Simulation summary

formula & space group & theory & result \\
\hline
chalcopyrite copper indium telluride & - & PBE+D3(BJ) & unit cell volume (16 atoms) 485.7 Å³ \\
ZrIn & Cmcm & PBEsol & unit cell volume (8 atoms) 175.8 Å³ \\